DFT results

1. FeCu2 in Fmmm: DFT (PBEsol) (remark: not the ground state) net moment 0.0 μB per atom
2. Mg₂AgB₃ in R3̄m: DFT (r2SCAN) net moment 0.0 μB per atom
3. Rb₃Na₂PuF₉ in P3̄m1: DFT (r2SCAN) net moment 0.3 μB per atom
4. Fe5AsN4 in P1: r2SCAN+rVV10 net moment 0.0 μB per atom